Task: estimate the r²SCAN+rVV10 result for CsNiUTe3 (space group Cmcm).
Answer: occupied U 5f band center relative to the Fermi level -0.61 eV, number of 5s electrons per tellurium atom in filled states 1.7, occupied Te 5s band center relative to the Fermi level -10.99 eV, number of 5p electrons per tellurium atom in filled states 4.5 and occupied Te 5p band center relative to the Fermi level -2.59 eV